{"compound": "orthorhombic TiRhSi", "space_group": "#62", "method": "DFT-r2SCAN", "shear modulus G [GPa]": 98.6, "Young's modulus [GPa]": 254, "Poisson's ratio (μ)": 0.29, "density [g cm⁻³]": 6.91, "B [GPa]": 201, "AU": 0.20}
{"compound": "rhombohedral Bi₆MnSe₁₀", "space_group": "#166", "method": "r2SCAN+rVV10", "B/G ratio": 1.73, "longitudinal elastic wave velocity (vl) [km/s]": 2.95, "vt [km/s]": 1.68, "Debye sound velocity vD [km/s]": 1.87, "Debye temperature (ΘD) [K]": 184, "minimal lattice thermal conductivity (k_min) [W m-1 K-1]": 0.38}
{"compound": "tetragonal VCu₃Zn₂", "space_group": "#123", "method": "DFT-r2SCAN", "bandwidth of hyperbolic dispersion [eV]": 0.00, "interband ε2 averaged over 800–2500 nm": 44}
{"compound": "orthorhombic Na₃AlAs₂", "space_group": "#72", "method": "DFT-r2SCAN", "r2SCAN high-frequency relative permittivity": 6.43}
{"compound": "triclinic BaV₁₃O₁₈", "space_group": "#1", "method": "r2SCAN+U", "electron effective mass [m₀]": 16.00}
{"compound": "cubic LaYAgZn", "space_group": "#216", "system": "(110) surface, slab thickness = 10.3 Å", "method": "r2SCAN+SOC", "computed bandgap [eV]": 0.0}
{"compound": "Sr3AgSbO6", "space_group": "R-3c", "system": "electrons", "method": "HSE06+SOC", "maximum power factor divided by relaxation time at room temperature [×10¹⁰ W/(m K² s)]": 2.5, "maximum power factor divided by relaxation time at 600 K [×10¹⁰ W/(m K² s)]": 7.1, "maximum power factor divided by relaxation time at 900 K [×10¹⁰ W/(m K² s)]": 13}
{"compound": "orthorhombic Sr₂InAlTe₅", "space_group": "#36", "method": "r2SCAN+rVV10", "m*_DOS (electrons) [m₀]": 1.7, "CB effective density of states at room temperature [cm⁻³]": 5.7e+19, "splitting between the lowest and second-lowest conduction bands [eV]": 0.13, "hole eff. mass [m₀]": 1.1, "hole DOS effective mass [m₀]": 1.8, "effective valence band density of states (300 K) [cm⁻³]": 6.1e+19}
{"compound": "monoclinic Sr₂La₂MgRu₃O₁₂", "space_group": "#14", "method": "DFT-r2SCAN", "average QTAIM charge of Sr [e]": 1.63, "average QTAIM charge of La [e]": 2.14, "average QTAIM charge of Mg [e]": 1.75, "average QTAIM charge of Ru [e]": 1.82, "average QTAIM charge of O [e]": -1.23}
{"compound": "Ba3Al2P4", "space_group": "Pnma", "system": "electrons", "method": "HSE06+SOC", "300 K Seebeck coefficient when doped to 1e+18 carriers per cubic centimeter [μV K⁻¹]": -535, "300 K Seebeck coefficient when doped to 1e+19 carriers per cubic centimeter [μV K⁻¹]": -342, "300 K Seebeck coefficient when doped to 1e+20 carriers per cubic centimeter [μV K⁻¹]": -186, "300 K Seebeck coefficient when doped to 1e+21 carriers per cubic centimeter [μV K⁻¹]": -69}
{"compound": "amorphous InGaZnO4", "system": "Si on O's site", "method": "DFT-HSE06", "remark": "this method failed its lab check; a learned potential made the glass; only 2 of 6 sites gave a value", "site-to-site standard deviation of the ε(+1/0) transition level relative to the valence band maximum [eV]": 0.54}
{"compound": "monoclinic Ti₃CrC", "space_group": "#11", "method": "DFT-r2SCAN", "maximum local magnetic moment [μ_B]": 2.63, "saturation magnetic polarisation Js [T]": 0.00, "spin polarization ratio at the Fermi energy (absolute value) [%]": 0.00}
{"compound": "Ba2Au3Zn2", "space_group": "Cmcm", "method": "DFT-r2SCAN", "unscreened intraband plasma energy [eV]": 3.17, "unscreened plasma energy (minimum over polarisation directions) [eV]": 3.04, "energy of the lowest plasmon mode [eV]": 8.36, "Q_LSP (−ε′/ε″) at 633 nm": 0.62, "fraction of incident sunlight absorbed by an opaque specimen [%]": 38, "visible light transmittance of a 10 nm film [%]": 37}
{"compound": "Nb5W2", "space_group": "I4/mmm", "method": "DFT-r2SCAN", "bulk modulus K [GPa]": 207}
{"compound": "Ir2SnSi2", "space_group": "I4/mmm", "method": "DFT-r2SCAN", "interband part of Im ε(ω) at a photon energy of 0.5 eV": 65, "interband part of Im ε(ω) at a photon energy of 0.75 eV": 57, "interband part of Im ε(ω) at a photon energy of 1 eV": 49, "interband part of Im ε(ω) at a photon energy of 1.25 eV": 26, "interband part of Im ε(ω) at a photon energy of 1.5 eV": 15, "interband part of Im ε(ω) at a photon energy of 2 eV": 15}
{"compound": "cubic Ti₂MoAu", "space_group": "#225", "method": "r2SCAN+SOC", "near-Fermi-level density of states (DOS, window half-width ≈ 0.2 eV) [states/eV per atom]": 0.882, "Fermi-surface average of vF [10⁵ m/s]": 3.082}
{"compound": "tetragonal HfTa₄Si₃", "space_group": "#140", "system": "(100) surface, slab thickness = 10.0 Å", "method": "WC", "remark": "doubtful: it includes the strain energy of another functional's geometry", "γ_surf [J m⁻²]": 2.8}
{"compound": "Ca3InO", "space_group": "P63/mmc", "method": "DFT-r2SCAN", "real part of the dielectric function at 633 nm": 5.1, "imaginary relative permittivity (2nk) at 633 nm": 20}
{"compound": "TiPt₃/N-terminated diamond(100) contact", "method": "DFT-r2SCAN", "interfacial energy σ [J m⁻²]": 3.31}
{"compound": "tetragonal PbHgO", "space_group": "#129", "method": "r2SCAN+rVV10", "Vzz at the Pb nucleus [×10²¹ V/m²]": -24.8, "electric field gradient asymmetry η at the lead nucleus": 0.00, "Vzz at the O nucleus [×10²¹ V/m²]": 0.07, "electric field gradient asymmetry η at the oxygen nucleus": 0.00, "size of the O NMR quadrupolar coupling CQ [MHz]": 0.041, "highest ν_NQR(O) [MHz]": 0.012}
{"compound": "orthorhombic CaCo₂RhSi₂", "space_group": "#74", "method": "DFT-r2SCAN", "average volume per atom [Å3/atom]": 14}
{"compound": "orthorhombic SrTeSe₂", "space_group": "#31", "method": "r2SCAN+rVV10", "hole eff. mass (a direction) [m₀]": 0.44, "m*h,∥c [m₀]": 0.45, "hole mass along the b-axis [m₀]": 2.3}
{"compound": "orthorhombic ZrPtGe(001) deposited on monoclinic YNbO₄(221̄)", "method": "r2SCAN+rVV10", "remark": "this method failed a lab check: work of separation", "work of interfacial separation [J m⁻²]": 1.73}
{"compound": "monoclinic Ge₂Te₃", "space_group": "#12", "method": "r2SCAN+rVV10", "bulk modulus K [GPa]": 12}
{"compound": "Mg3In2Se6", "space_group": "R-3m", "system": "temperature: 900, bands: hse06, carriers: electrons, doping: 19", "method": "derived from AMSET without the carriers' screening of phonons (r2SCAN's bands fitted to HSE06's, with spin-orbit coupling), and from the phonons' Boltzmann equation (r2SCAN+rVV10)", "dimensionless figure of merit at 900 K, optimised over electron concentration, with the phonon thermal conductivity scaled from 300 K": 0.196}
{"compound": "monoclinic LaTiTe₃", "space_group": "#12", "method": "r2SCAN+rVV10", "La 5d PDOS at EF (states/eV/La atom)": 0.12, "La 4f PDOS at EF (states/eV/La atom)": 0.020, "Ti 3d PDOS at EF (states/eV/Ti atom)": 0.74, "Te 5s PDOS at EF (states/eV/Te atom)": 0.002, "Te 5p PDOS at EF (states/eV/Te atom)": 0.070}
{"compound": "NiRh6Zn", "space_group": "C2/m", "method": "DFT-r2SCAN", "maximum ρλ over the transport axes [×10⁻¹⁶ Ω m²]": 12.9, "current spin polarisation P [%]": -2}
{"compound": "tetragonal NbZrGe₂O₈", "space_group": "#111", "method": "DFT-HSE06", "near-Fermi-level density of states (DOS, window half-width ≈ 0.4 eV) [states/eV per atom]": 0.105}
{"compound": "tetragonal CuCoAlO₄", "space_group": "#91", "method": "r2SCAN+U", "m*_DOS (electrons) [m₀]": 7.8, "CB effective density of states at room temperature [cm⁻³]": 5.5e+20, "E(next same-spin CB) − E(lowest CB) [eV]": 0.00, "hole eff. mass [m₀]": 4.9, "hole DOS effective mass [m₀]": 5.3, "effective valence band density of states (300 K) [cm⁻³]": 3e+20}
{"compound": "HfZr2Pd", "space_group": "Cmcm", "method": "DFT-PBEsol", "bulk modulus K [GPa]": 119}
{"compound": "tetragonal PdNi₁₂Ag₃", "space_group": "#123", "method": "DFT-PBEsol", "stiffness matrix element C13 [GPa]": 164.7, "stiffness matrix element C33 [GPa]": 263.3, "stiffness matrix element C44 [GPa]": 116.5, "largest on-site spin moment [μ_B]": 0.649, "Voigt-Reuss-Hill Poisson ratio ν_VRH": 0.315, "longitudinal sound speed in the polycrystalline material [km/s]": 5.573}
{"compound": "orthorhombic ordered Hf₀.₅Zr₀.₅In", "space_group": "#65", "method": "DFT-r2SCAN", "average volume per atom [Å3/atom]": 22}